DFT results

Formula & Theory & Result \\
\hline
In(101) on top of HfN(001) (rock salt type) & r²SCAN+rVV10 & interfacial cleavage energy 1.67 J/m^2; work of adhesion (limited to the metal's work of cohesion) 1.03 J/m^2; contact angle 0 °; interlayer distance at the interface 2.76 angstrom \\
cubic CdSe(110)/cubic BaSnO$_{3}$(100) & r²SCAN+rVV10 & work of separation (WoS) 0.945 J/m^2; minimum distance across the interface d$_{min}$ 2.29 angstrom; potential step due to the interface dipole 1.24 eV \\
Fm-3m Rh(110) on I4/mmm WSi2(101), fit 3 & r²SCAN+rVV10 & work of separation (WoS) 4.94 J/m^2; minimum distance across the interface d$_{min}$ 2.29 angstrom; contact potential -0.594 eV \\
anti-bixbyite Mg$_{3}$P$_{2}$(100)/hexagonal InGaO$_{3}$(11$\bar{2}$0) & r²SCAN+rVV10 & work of separation (WoS) 1.82 J/m^2; minimum distance across the interface d$_{min}$ 1.94 angstrom; potential step due to the interface dipole 1.44 eV \\